First-principles data

When tetragonal zirconium iron platinum antimonide Zr<sub>2</sub>FePtSb<sub>2</sub> in I-42d is calculated with DFT-r2SCAN, the ε<sub>inf</sub> is 17.8, the ionic permittivity is 10.4, the optical index n is 4.22, the linear birefringence is 0.032, the normal-incidence reflectance below the band gap is 0.380 and the electronic polarizability α<sub>e</sub> is 24.5 Å³ per formula unit. When orthorhombic barium lanthanum indium sulfide BaLa<sub>2</sub>In<sub>2</sub>S<sub>7</sub> in Pbam is calculated with DFT-HSE06, the ε<sub>inf</sub> is 6.06, the optical index n is 2.46, the linear birefringence is 0.028, the normal-incidence reflectance below the band gap is 0.178 and the electronic polarizability α<sub>e</sub> is 44.8 Å³ per formula unit.